DFT results

crystal	space group	functional	remark	mixing energy relative to LaFe$_2$C$_2$ and LaMo$_2$C$_2$ in the I4/mmm structure [meV atom⁻¹]
LaFeMoC2	I-4m2	optB88-vdW	doubtful: it includes the strain energy of another functional's geometry	26.18